popovite (Cu5O10As2) | r2SCANh | Eg (r2SCANh): 2.25 eV | Eg,dir − Eg (r2SCANh): 0.22 eV
Mn6SiPo4 [I4/mmm] | r2SCANh | Eg (r2SCANh): 0.96 eV | Eg,dir − Eg (r2SCANh): 0.17 eV